{"formula": "tetragonal VNi₄Al₃", "sg": "P4/mmm", "xc": "r²SCAN", "formation energy [eV/atom]": -0.5}
{"formula": "orthorhombic MgZr₂O₅", "sg": "Cmcm", "xc": "r²SCAN", "highest polar longitudinal frequency [cm-1]": 807}